Simulation summary

compound	space group	functional	remark	result
CuBiNF	P3m1	r²SCAN	-	cell volume 67.64 Å³; number of atoms in the cell 4
Ba5H2S2I4	Cmcm, No. 63	r²SCAN	-	cell volume 1908 Å³; number of atoms in the cell 52
VH4O2Br2	C2/m, No. 12	rMS-RPBEl	not the ground state	cell volume (18 atoms) 307.5 Å³; volume per atom 17.08 Å³
BiMoO4	P2_1/c, No. 14	r²SCAN	-	cell volume (24 atoms) 331.2 Å³
HfMn2Ni20P6	Fm-3m, No. 225	PBE	-	cell volume (Z = 4) 1361 Å³; volume per atom 11.73 Å³
CdPb4S2Se3	Imm2	PET-MAD-S 1.6 (machine-learned potential)	-	cell volume (20 atoms) 713.8 Å³; volume per atom 35.69 Å³
AgCu2Sn	P-6m2, No. 187	r²SCAN	-	cell volume (4 atoms) 71.10 Å³; volume per atom 17.78 Å³
Pb2O3	R3c, No. 161	HSE06	-	cell volume (hexagonal axes, 30 atoms) 457.2 Å³
CaCdB2O5	P2_1/c, No. 14	r2SCANh	-	cell volume 425.5 Å³; number of formula units Z 4; volume per atom 11.82 Å³
Hf4ZnGaN2	P-6m2, No. 187	mBEEF	-	cell volume (8 atoms) 121.0 Å³
Cd2SnMgO4	P4mm, No. 99	MACE-MPA-0 (machine-learned potential)	-	cell volume (Z = 1) 117.3 Å³
NaLiTa2O6	R32, No. 155	BLYP	-	cell volume (hexagonal axes) 356.5 Å³; number of atoms in the cell 30
Zr4AgGa	I422, No. 97	HSE06	-	cell volume (Z = 2) 249.8 Å³
Li3Ni2Sb2	I-42d	r²SCAN	-	cell volume (Z = 4) 427.0 Å³
luzonite-type InGa3N4	-	GFN1-xTB (tight binding)	-	cell volume 110.5 Å³; number of formula units Z 1
PtRhB2	F222, No. 22	MS-B86bl	-	cell volume 214.8 Å³; number of atoms in the cell 16
Ba3HfTi2O9	P4/mmm, No. 123	PET-OMat-S (machine-learned potential)	-	cell volume 205.9 Å³; number of atoms in the cell 15
K2MgF4	I4/mmm	PBE+U	-	cell volume (14 atoms) 216.3 Å³; volume per atom 15.45 Å³
HfTiSi4	Amm2	PBEsol	-	cell volume 179.0 Å³; number of formula units Z 2
Fe6PtPd	Cm, No. 8	MACE-MPA-0 (machine-learned potential)	-	cell volume (48 atoms) 625.9 Å³
LiGaO2	P4/mmm	rSCAN	-	cell volume (4 atoms) 33.11 Å³
Ni2Pd	P-3m1, No. 164	EAM (force field)	-	cell volume 37.44 Å³; number of atoms in the cell 3
Lu11Y12PdO24(O2)12	Cm	r²SCAN	-	cell volume 1797 Å³; number of atoms in the cell 144; volume per atom 12.48 Å³
Ba2MgCl6	P2_1/c, No. 14	r2SCAN+rVV10	-	cell volume 493.4 Å³; number of formula units Z 2; volume per atom 27.41 Å³
monoclinic ThC2	-	AM05	-	cell volume (Z = 4) 181.1 Å³
W2S3Se	P2/m, No. 10	MACE-MPA-0+D3(BJ) (machine-learned potential)	-	cell volume 221.4 Å³; number of formula units Z 2
NaAgF4	I4/mcm	PBEsol	-	cell volume 324.0 Å³; number of formula units Z 4
Ba2FeAl6O12	R-3, No. 148	PBE+U	-	cell volume (hexagonal axes) 946.9 Å³; number of atoms in the cell 63
X1-La2SiO5	-	HSE06	-	cell volume 470.4 Å³; number of atoms in the cell 32
FeRh4PtGa2	P4/mmm, No. 123	r²SCAN	doubtful	cell volume 110.6 Å³; number of formula units Z 1; volume per atom 13.83 Å³
hexagonal WSi2	P6_222, No. 180	HSE06	-	cell volume 119.6 Å³; number of formula units Z 3; volume per atom 13.29 Å³
SnZrBr6	R-3, No. 148	HSE06	-	cell volume (hexagonal axes, Z = 3) 807.7 Å³; volume per atom 33.65 Å³